Calculated properties

FePb2 [P42/mnm]; DFT (PBEsol); cell volume: 141.4 Å³; number of atoms in the cell: 6; volume per atom: 23.57 Å³
Sr2Pt3CuSn4 [P-4m2]; r2SCAN meta-GGA; conventional cell volume: 230.0 Å³; number of formula units Z: 1
IrSeF [P3m1]; SCAN+rVV10; volume of the conventional unit cell: 49.18 Å³; number of atoms in the cell: 3
IrTeI [Pnma]; r2SCAN+rVV10; volume of the conventional unit cell: 346.2 Å³; number of formula units Z: 4